DFT results

Calculations on Ag4 Au3 Pt1 (C2/m, no. 12) with DFT (r2SCAN) yield an electronic density of states N(EF) with SO coupling of 0.32 per eV per atom.